Within r2SCAN+rVV10, Ca<sub>4</sub>YTe<sub>5</sub> (#139) is found to have a mean Bader basin volume (Ca) of 14.6 Å³, a mean Bader basin volume (Y) of 17.8 Å³ and a mean Bader basin volume (Te) of 46.9 Å³. Within HSE06 with spin-orbit coupling, NaInGe<sub>2</sub> (#20) is found to have an excess of the least direct gap over the band gap by HSE06 with spin-orbit coupling of 0.45 eV and a narrowing of HSE06's band gap by spin-orbit coupling of 0.04 eV. In<sub>4</sub>AlAs<sub>3</sub>Sb<sub>2</sub> (#44) was studied in LDA, where its calculated band gap equals 0.00 eV. Within r2SCAN, ZrNbMo<sub>2</sub> (#123) is found to have a states at the Fermi level per eV per atom of its element (Zr 4d) of 0.74, a states at the Fermi level per eV per atom of its element (Nb 4d) of 0.61 and a states at the Fermi level per eV per atom of its element (Mo 4d) of 1.16.